Calculated properties

With r2SCAN+U, we obtain for Bi17W3O33 in P1 (remark: the magnetic order is undecided) a total magnetic moment per atom of 0.02 μB per atom.

With DFT (r2SCAN), we obtain for Pt₆Rh₂Mo in No. 162 a total magnetic moment per atom of 0.00 μB per atom.